DFT results

- Co₂GaIr₂Mn₂Si in P4̄m2: DFT-LDA volume of the unit cell 96.04 Å³, number of formula units Z 1, volume per atom 12.00 Å³
- MgO₄Rh₂ in Pnma: r²SCAN volume of the unit cell 281.7 Å³, number of atoms in the cell 28
- Ga₂La in P6/mmm: GGA-PBEsol volume of the unit cell 69.80 Å³, number of atoms in the cell 3
- AgGa₂InLa in F222: r²SCAN volume of the unit cell 437.5 Å³, number of atoms in the cell 20
- hexagonal FeGeMn: MACE-MPA-0 (machine-learned potential) volume of the unit cell 74.80 Å³, number of atoms in the cell 6
- tetragonal InTe in I4/mcm: DFT-LDA volume of the unit cell (Z = 8) 481.8 Å³
- Sc3Zr6Al2Ge6Te in Pmmn: r2SCAN+rVV10 volume of the unit cell 706.0 Å³, number of formula units Z 2
- MoZn₃ in P6₃/mmc: GGA-PBEsol volume of the unit cell 221.0 Å³, number of atoms in the cell 16
- CuInO₂ in R3m: DFT-LDA volume of the unit cell (hexagonal axes) 156.9 Å³, number of atoms in the cell 12
- Sb3Se2S in P-3m1: vdW-DF-cx volume of the unit cell (12 atoms) 316.0 Å³, volume per atom 26.33 Å³
- La4AgAu3 in Pm: GGA-PBEsol volume of the unit cell 212.9 Å³, number of atoms in the cell 8
- alpha-Cr: rVV10 volume of the unit cell 23.64 Å³, number of atoms in the cell 2
- rhombohedral CuLaO₃: GGA-PBEsol volume of the unit cell (hexagonal axes, 30 atoms) 339.0 Å³
- Cl₄Cu₃Li in I4̄2m: r²SCAN volume of the unit cell 311.2 Å³, number of formula units Z 2, volume per atom 19.45 Å³
- SrGa2O4 in Fd-3m: MACE-MPA-0 (machine-learned potential) volume of the unit cell (Z = 8) 735.6 Å³
- O₆Pb₃Si in R3̄: MACE-MPA-0 (machine-learned potential) volume of the unit cell (hexagonal axes) 394.3 Å³, number of atoms in the cell 30